First-principles data

## RbPaH2Cl8 [P-1]
r2SCAN+rVV10 results
unit cell volume (Z = 1): 310.7 Å³
volume per atom: 25.89 Å³

## LiSiP [Cmcm]
HSEsol results
unit cell volume (12 atoms): 209.8 Å³

## GeOS [I2<sub>1</sub>2<sub>1</sub>2<sub>1</sub>]
r2SCAN results
unit cell volume (Z = 4): 241.3 Å³
volume per atom: 20.11 Å³

## Mg<sub>5</sub>Pt<sub>5</sub>Sb [P3m1]
r2SCAN+rVV10 results
unit cell volume: 184.2 Å³
number of formula units Z: 1

## ZrSb2O6F2 [P-3m1]
SevenNet-0+D3(BJ) (machine-learned potential) results
unit cell volume: 162.9 Å³
number of formula units Z: 1

## NbTa3CN3 [P3m1]
HSE06 results
unit cell volume (8 atoms): 86.62 Å³
volume per atom: 10.83 Å³

## LiGaTe<sub>2</sub> [I4/mcm]
r2SCAN results
unit cell volume (Z = 4): 436.8 Å³

## WSTe [P-6m2]
optB88-vdW results
unit cell volume: 134.5 Å³
number of formula units Z: 2

## Ga<sub>4</sub>BAs<sub>5</sub> [I-4m2]
PET-OMat-S+D3(BJ) (machine-learned potential) results
unit cell volume: 417.6 Å³
number of formula units Z: 2
volume per atom: 20.88 Å³

## La<sub>3</sub>Ag<sub>2</sub>NiSn<sub>3</sub> [P-62m]
PBEsol results
unit cell volume (9 atoms): 214.9 Å³

## Ce<sub>3</sub>Fe<sub>2</sub>Ni<sub>7</sub> [R-3m]
r2SCAN results
unit cell volume (hexagonal axes, Z = 3): 528.8 Å³

## Pt6CuSb [P4/mmm]
r2SCAN results
unit cell volume (8 atoms): 124.0 Å³

## Rb2BrI [P4/mmm]
PET-MAD-S 1.6 (machine-learned potential) results
unit cell volume (4 atoms): 158.0 Å³
volume per atom: 39.49 Å³

## Bi<sub>16</sub>MoSb<sub>15</sub>Te<sub>47</sub>I [Cm]
r2SCAN+rVV10 results
unit cell volume: 5426 Å³
number of formula units Z: 2
volume per atom: 33.91 Å³

## delafossite PdRhO<sub>2</sub>
r2SCAN results
unit cell volume (hexagonal axes, 12 atoms): 144.5 Å³

## VWSn [Cmcm]
r2SCAN results
unit cell volume (Z = 4): 220.3 Å³

## ScCo4Ge6 [I-42m]
r2SCAN results
unit cell volume (22 atoms): 321.4 Å³

## MoRu3 [Pmmn]
r2SCAN results
unit cell volume: 111.8 Å³
number of formula units Z: 2
volume per atom: 13.98 Å³

## Sc<sub>2</sub>PbGe [Pm]
PET-OMAD-S (machine-learned potential) results
unit cell volume: 86.39 Å³
number of atoms in the cell: 4

## SnPbSe4O12 [P-1]
SCAN+rVV10 results
unit cell volume (18 atoms): 270.3 Å³

## Sr<sub>2</sub>RuRh<sub>4</sub>B<sub>4</sub> [Fmmm]
PBEsol results
unit cell volume: 615.1 Å³
number of formula units Z: 4

## fcc K
r2SCAN+rVV10 results
unit cell volume (4 atoms): 299.4 Å³
volume per atom: 74.85 Å³

## CdGe<sub>2</sub>As<sub>2</sub> [R-3m]
BEEF-vdW results
unit cell volume (hexagonal axes): 340.1 Å³
number of atoms in the cell: 15
volume per atom: 22.67 Å³

## TaNb3Mo3Pt [Pmmm]
MACE-MPA-0 (machine-learned potential) results
unit cell volume: 135.3 Å³
number of atoms in the cell: 8